First-principles data

Pd7Ti [No. 225] | r2SCAN+rVV10 | density of states within about 0.2 eV of the Fermi energy: 1.028 states/eV per atom
Cu6Hf2Y [No. 191] | DFT-r2SCAN | ωp: 4.59 eV | Fermi velocity vF (rms): 4.61 ×10⁵ m/s | ρ0 × λ: 12.1 ×10⁻¹⁶ Ω m² | minimum plasma frequency: 4.31 eV | max. plasma freq.: 4.72 eV | ρ × λ (best axis): 12.0 ×10⁻¹⁶ Ω m²
Fe3CaGe2 [No. 194] | r2SCAN + spin-orbit coupling | anisotropy constant K: 0.74 MJ/m³ | anisotropy energy E_ani: 0.15 meV per magnetic atom | magnetocrystalline anisotropy field μ₀H_A: 2.3 T | magnetic hardness parameter κ: 1.19 | upper limit of the energy product: 130 kJ/m³ | spin contribution to the magnetization: 0.81 T
YNi2Ga3 [Cmcm] | DFT-r2SCAN | (ρλ)_max (worst transport axis): 20.8 ×10⁻¹⁶ Ω m²
RhIrMoV [No. 47] | DFT-PBEsol | bulk modulus B0: 299 GPa
IrAcAsO [No. 129] | DFT-r2SCAN | electric field gradient (EFG) Vzz at actinium nuclei: 2.43 ×10²¹ V/m² | Ac quadrupolar asymmetry parameter ηQ: 0.00 | electric field gradient (EFG) Vzz at arsenic nuclei: -7.30 ×10²¹ V/m² | As quadrupolar asymmetry parameter ηQ: 0.00 | unsigned quadrupole coupling constant (QCC) of As: 54.9 MHz | As NQR frequency ν_NQR (highest line): 27.4 MHz
Al4Rh5Ti [No. 123] | DFT-r2SCAN | 450 nm reflectance: 45 % | 550 nm reflectance: 47 % | 633 nm reflectance: 50 % | 650 nm reflectance: 51 %
SnSb3Te6 [No. 8] | r2SCAN+rVV10 | mean atomic volume: 32.5 Å³/atom